Simulation summary

Within r2SCAN+rVV10, triclinic C24H20N2O12 [P-1] is found to have an electrons per atom (filled shells, C 2p) of 2.5, a band centre from the valence band top (filled shells, C 2p) of -4.68 eV, an electrons per atom (filled shells, H 1s) of 0.6, a band centre from the valence band top (filled shells, H 1s) of -6.25 eV, an electrons per atom (filled shells, O 2p) of 4.7 and a band centre from the valence band top (filled shells, O 2p) of -3.40 eV. Within r2SCAN, YNiZn4 [P-6m2] is found to have an electrons per atom (filled shells, Y 4d) of 2.7, a band centre from the Fermi level (filled shells, Y 4d) of -2.18 eV, an electrons per atom (filled shells, Ni 3d) of 9.0, a band centre from the Fermi level (filled shells, Ni 3d) of -1.65 eV, an electrons per atom (filled shells, Zn 3d) of 10 and a band centre from the Fermi level (filled shells, Zn 3d) of -7.54 eV. hexagonal HfIn2Pd4Zr [P-6m2] was studied in r2SCAN, where its electrons per atom (filled shells, Hf 5d) equals 2.7, its band centre from the Fermi level (filled shells, Hf 5d) equals -2.48 eV, its electrons per atom (filled shells, Zr 4d) equals 2.8, its band centre from the Fermi level (filled shells, Zr 4d) equals -2.26 eV, its electrons per atom (filled shells, Pd 4d) equals 9.2 and its band centre from the Fermi level (filled shells, Pd 4d) equals -3.54 eV. monoclinic AlO4V [C2/m] was studied in r2SCAN, where its electrons per atom (filled shells, Al 3p) equals 0.6, its band centre from the valence band top (filled shells, Al 3p) equals -3.96 eV, its electrons per atom (filled shells, V 3d) equals 2.9, its band centre from the valence band top (filled shells, V 3d) equals -3.46 eV, its electrons per atom (filled shells, O 2p) equals 4.9 and its band centre from the valence band top (filled shells, O 2p) equals -2.52 eV. Within r2SCAN, orthorhombic F5RaSc [Cmcm] is found to have an electrons per atom (filled shells, Sc 3d) of 1.0, a band centre from the valence band top (filled shells, Sc 3d) of -3.09 eV, an electrons per atom (filled shells, F 2p) of 5.7 and a band centre from the valence band top (filled shells, F 2p) of -2.16 eV. Within r2SCAN, Nd2GeO5 [P21/c] is found to have an electrons per atom (filled shells, O 2p) of 4.9 and a band centre from the valence band top (filled shells, O 2p) of -1.74 eV. tetragonal CaFe4Ga8 [I4/mmm] was studied in r2SCAN, where its electrons per atom (filled shells, Fe 3d) equals 6.8, its band centre from the Fermi level (filled shells, Fe 3d) equals -2.59 eV, its electrons per atom (filled shells, Ga 4s) equals 1.1, its band centre from the Fermi level (filled shells, Ga 4s) equals -6.93 eV, its electrons per atom (filled shells, Ga 4p) equals 2.3 and its band centre from the Fermi level (filled shells, Ga 4p) equals -4.09 eV. orthorhombic Cl5Cs2Dy [Pnma] was studied in r2SCAN+rVV10, where its electrons per atom (filled shells, Cs 5p) equals 6.0, its band centre from the valence band top (filled shells, Cs 5p) equals -5.83 eV, its electrons per atom (filled shells, Dy 5d) equals 1.7, its electrons per atom (filled shells, Cl 3p) equals 5.6 and its band centre from the valence band top (filled shells, Cl 3p) equals -1.01 eV.